DFT results

Within PBEsol, NbWB2 (space group Amm2, no. 38) is found to have a unit-cell volume of 85.50 Å³ and a number of atoms in the cell of 8.

Within revTPSS, Mo4Al3Ge5 (space group P1) is found to have a unit-cell volume (12 atoms) of 177.2 Å³ and a volume per atom of 14.77 Å³.

zinc-blende SiGe (space group F-43m, no. 216) was studied in LDA, where its unit-cell volume equals 167.6 Å³, its number of formula units Z equals 4 and its volume per atom equals 20.94 Å³.

Within r2SCAN+rVV10, MgAl2TeSe3 (space group P1, no. 1) is found to have a unit-cell volume of 188.3 Å³ and a number of formula units Z of 1.

Within r2SCAN+U, Mg3NiO4 (space group P4/mmm, no. 123) is found to have a unit-cell volume (Z = 1) of 74.16 Å³ and a volume per atom of 9.270 Å³.

MgSiO3 (space group R32, no. 155) was studied in r²SCAN, where its unit-cell volume (hexagonal axes) equals 259.2 Å³ and its number of atoms in the cell equals 30.

Within r²SCAN, Co21Ga2B6 (space group Fm-3m) is found to have a unit-cell volume (116 atoms) of 1123 Å³.

AsP (space group R3m, no. 160) was studied in PW91, where its unit-cell volume (hexagonal axes) equals 120.0 Å³, its number of atoms in the cell equals 6 and its volume per atom equals 20.00 Å³.

Within LDA, B2CSe (space group I-42d, no. 122) is found to have a unit-cell volume (Z = 4) of 153.0 Å³ and a volume per atom of 9.565 Å³.

ordered Hf0.75Zr0.25S2 (space group R-3m, no. 166) was studied in LDA, where its unit-cell volume (hexagonal axes, 36 atoms) equals 773.9 Å³ and its volume per atom equals 21.50 Å³.

ZrW2AlC4 (space group C2/m, no. 12) was studied in BLYP, where its unit-cell volume (16 atoms) equals 180.7 Å³.

Within vdW-DF3-opt1, Na2NbO3F (space group I4mm) is found to have a unit-cell volume (14 atoms) of 184.9 Å³.

Within r2SCAN-L, GaAlN2 (space group Pmm2, no. 25) is found to have a unit-cell volume of 131.2 Å³, a number of formula units Z of 3 and a volume per atom of 10.93 Å³.

Within r2SCAN+rVV10, BaO (space group P6_3/mmc, no. 194) is found to have a unit-cell volume (Z = 4) of 165.0 Å³.

KMnVO4 (space group Cmcm, no. 63) was studied in r2SCAN+U, where its unit-cell volume equals 444.4 Å³, its number of formula units Z equals 4 and its volume per atom equals 15.87 Å³.

Within PBE, D022 TaGa3 is found to have a unit-cell volume (Z = 2) of 129.8 Å³.